Calculated properties

## InGa2Al2Sb5 in I-4m2
r2SCAN results
conventional cell volume (20 atoms): 606.3 Å³

## FeN$_{3}$Sr$_{3}$ in #176
PET-OMat-S (machine-learned potential) results
remark: not the ground state
conventional cell volume (14 atoms): 276.3 Å³